Computed values

diamond cubic Si (space group Fd-3m), Ga on Si's site next to interstitial Co by HSE06 => binding energy of the complex for (Ga_Si–Co_i)[0] formed from Ga_Si[-] + Co_i[+] (energy released on pairing) 0.59 eV
beta-gallia (space group C2/m, monoclinic), complex of a N-for-O substitution and an Al-for-Ga substitution by r2SCAN (remark: Al_Ga–N_O(+3) has rearranged away from the named sites) => binding energy of the complex for (Al_Ga–N_O)[3+] formed from Al_Ga[0] + N_O[3+] (energy released on pairing) -0.15 eV
cubic Y2O3 (space group Ia-3), Hf on Y's site next to Si on Y's site by r2SCAN => binding energy of the complex for (Hf_Y–Si_Y)[3+] formed from Hf_Y[+] + Si_Y[2+] (energy released on pairing) -0.26 eV, binding energy of the complex for (Hf_Y–Si_Y)[2+] formed from Hf_Y[+] + Si_Y[+] (energy released on pairing) -0.07 eV, binding energy of the complex for (Hf_Y–Si_Y)[0] formed from Hf_Y[+] + Si_Y[-] (energy released on pairing) 0.56 eV, binding energy of the complex for (Hf_Y–Si_Y)[-] formed from Hf_Y[0] + Si_Y[-] (energy released on pairing) 0.68 eV, binding energy of the complex for (Hf_Y–Si_Y)[2-] formed from Hf_Y[-] + Si_Y[-] (energy released on pairing) 0.71 eV
quartz (silicon dioxide) (space group P3221, trigonal), complex of the Cu interstitial and an Al-for-Si substitution by HSE06 => binding energy of the complex for EF at the VBM (energy released on pairing) 1.22 eV, binding energy of the complex for EF at midgap (energy released on pairing) 1.46 eV, binding energy of the complex for neutral defects (energy released on pairing) 6.61 eV
monoclinic hafnium dioxide (space group P21/c, monoclinic), complex of the N interstitial and a Sn-for-Hf substitution by HSE06 (remark: N_i can rearrange into a lower defect) => binding energy of the complex for EF at midgap (energy released on pairing) 0.31 eV, binding energy of the complex for neutral defects (energy released on pairing) 0.27 eV
hexagonal La2O3 (space group P-3m1), Sr on La's site next to a vacancy of La by HSE06 => binding energy of the complex for EF at midgap (energy released on pairing) -0.32 eV, binding energy of the complex for EF at the CBM (energy released on pairing) -0.32 eV
zincblende boron nitride, complex of a Si-for-B substitution and an O-for-N substitution by HSE06 => binding energy of the complex for EF at the VBM (energy released on pairing) -0.93 eV, binding energy of the complex for EF at midgap (energy released on pairing) -0.93 eV, binding energy of the complex for EF at the CBM (energy released on pairing) 1.90 eV, binding energy of the complex for neutral defects (energy released on pairing) 2.38 eV
ordered Hf0.5Zr0.5O2 (space group Pc, monoclinic), complex of an Y-for-Zr substitution and a F-for-O substitution, ordered alloy by PBE0 => binding energy of the complex for (F_O–Y_Zr)[+] formed from F_O[+] + Y_Zr[0] (energy released on pairing) 0.28 eV, binding energy of the complex for (F_O–Y_Zr)[0] formed from F_O[+] + Y_Zr[-] (energy released on pairing) 0.40 eV
InGaZnO4 (space group P2/m), Al on Ga's site next to Sn on Ga's site, an ordered alloy by PBE0 => binding energy of the complex for (Al_Ga–Sn_Ga)[+] formed from Al_Ga[0] + Sn_Ga[+] (energy released on pairing) 0.02 eV
wurtzite gallium(III) nitride, complex of a Sn-for-Ga substitution and a C-for-N substitution by HSE06 => binding energy of the complex for (C_N–Sn_Ga)[+] formed from C_N[0] + Sn_Ga[+] (energy released on pairing) 0.23 eV, binding energy of the complex for (C_N–Sn_Ga)[0] formed from C_N[-] + Sn_Ga[+] (energy released on pairing) 0.86 eV
baddeleyite (zirconium oxide), complex of a Ti-for-Zr substitution and a C-for-O substitution by PBE0 => binding energy of the complex for (C_O–Ti_Zr)[2+] formed from C_O[2+] + Ti_Zr[0] (energy released on pairing) 1.63 eV, binding energy of the complex for (C_O–Ti_Zr)[2-] formed from C_O[2-] + Ti_Zr[0] (energy released on pairing) 0.54 eV
diamond-cubic Ge (space group Fd-3m), Bi on Ge's site next to In on Ge's site by HSE06 => binding energy of the complex for (Bi_Ge–In_Ge)[0] formed from Bi_Ge[+] + In_Ge[-] (energy released on pairing) 0.41 eV
Si2N2O (space group Cmc21), vacancy of O next to a vacancy of Si by HSE06 (remark: the host may rearrange around v_O–v_Si(+2); a lower state of v_O–v_Si(+2) may be missing; a lower state of v_Si(+1) may be missing; v_Si can rearrange into a lower defect) => binding energy of the complex for EF at the VBM (energy released on pairing) 3.12 eV
rhombohedral lanthanum aluminum oxide (space group R-3c, rhombohedral), complex of an O vacancy and a Ca-for-La substitution by HSE06 (remark: a level of Ca_La–v_O may be missing) => binding energy of the complex for neutral defects (energy released on pairing) 3.80 eV
wurtzite zinc(II) oxide, oxygen divacancy by PBE0 => binding energy of the complex for (V_O–V_O)[2+] formed from V_O[0] + V_O[2+] (energy released on pairing) 0.28 eV, binding energy of the complex for (V_O–V_O)[0] formed from V_O[0] + V_O[0] (energy released on pairing) -0.05 eV
4H-SiC (space group P63mc), F on C's site next to P on C's site by r2SCAN => binding energy of the complex for (F_C–P_C)[2+] formed from F_C[+] + P_C[+] (energy released on pairing) 0.62 eV, binding energy of the complex for (F_C–P_C)[+] formed from F_C[0] + P_C[+] (energy released on pairing) 1.09 eV, binding energy of the complex for (F_C–P_C)[0] formed from F_C[-] + P_C[+] (energy released on pairing) 1.51 eV
zincblende indium(III) phosphide, complex of the H interstitial and a N-for-P substitution by HSE06 => binding energy of the complex for EF at the VBM (energy released on pairing) 1.25 eV, binding energy of the complex for EF at midgap (energy released on pairing) 1.25 eV, binding energy of the complex for EF at the CBM (energy released on pairing) 1.25 eV, binding energy of the complex for neutral defects (energy released on pairing) 1.30 eV
sapphire (aluminium oxide), complex of a Zr-for-Al substitution and a C-for-O substitution by PBE0 (remark: C_O–Zr_Al(-3) has rearranged away from the named sites; the host may rearrange around C_O–Zr_Al(-3)) => binding energy of the complex for (C_O–Zr_Al)[3-] formed from C_O[2-] + Zr_Al[-] (energy released on pairing) 0.09 eV
wurtzite AlN (space group P63mc), Mg on Al's site next to interstitial H by HSE06 => binding energy of the complex for EF at the VBM (energy released on pairing) 0.59 eV, binding energy of the complex for EF at midgap (energy released on pairing) 1.15 eV, binding energy of the complex for EF at the CBM (energy released on pairing) -0.41 eV, binding energy of the complex for neutral defects (energy released on pairing) 4.54 eV